Calculated properties

CaZrN2 (R-3m) by r2SCAN, with polar phonons by Feynman's polaron → phonon-renormalised electron mass (Fröhlich polaron) 0.360 m_e
BaZr2SnO6 (R3m) by r2SCAN+rVV10, with polar phonons by Feynman's polaron → phonon-renormalised electron mass (Fröhlich polaron) 1.914 m_e
LiZn2BO4 (Pmn2_1) by r2SCAN, with polar phonons by Feynman's polaron → phonon-renormalised electron mass (Fröhlich polaron) 0.540 m_e
inverse spinel magnesium orthostannate (Imma) by r2SCAN, with polar phonons by Feynman's polaron → phonon-renormalised electron mass (Fröhlich polaron) 0.428 m_e
rutile germania (P4_2/mnm) by r2SCAN, with polar phonons by Feynman's polaron → phonon-renormalised electron mass (Fröhlich polaron) 0.328 m_e, effective mass of the large hole polaron 2.239 m_e
Rb2BeSe2 (Ibam) by r2SCAN+rVV10, with polar phonons by Feynman's polaron → phonon-renormalised electron mass (Fröhlich polaron) 0.363 m_e, effective mass of the large hole polaron 3.230 m_e
MgPoF6 (R-3) by r2SCAN meta-GGA → phonon-renormalised electron mass (Fröhlich polaron) 4.308 m_e, Fröhlich electron–LO-phonon coupling constant α for the conduction band 4.88, large electron polaron binding energy 294.7 meV, Fröhlich hole–LO-phonon coupling constant α 13.95, mean longitudinal optical phonon energy ħω_LO 56 meV, high-frequency dielectric constant ε∞ used in the polaron model 2.34
Rb3BrF2 (Immm) by r2SCAN, with polar phonons by Feynman's polaron → phonon-renormalised electron mass (Fröhlich polaron) 1.433 m_e
sinoite (disilicon dinitride oxide) by r2SCAN, with polar phonons by Feynman's polaron → phonon-renormalised electron mass (Fröhlich polaron) 0.570 m_e, effective mass of the large hole polaron 4.962 m_e
cubic double perovskite cesium silver indium bromide by r2SCAN+rVV10, with polar phonons by Feynman's polaron → phonon-renormalised electron mass (Fröhlich polaron) 0.289 m_e, effective mass of the large hole polaron 1.263 m_e